Simulation summary

compound  space group  measured  method  cohesive energy [eV per atom]
Ba3InS4Cl  I4/mcm, No. 140  -  r²SCAN  4.50
B1 CaTe  -  cohesive energy 662 kJ/mol (heats of formation)  r²SCAN+rVV10  4.29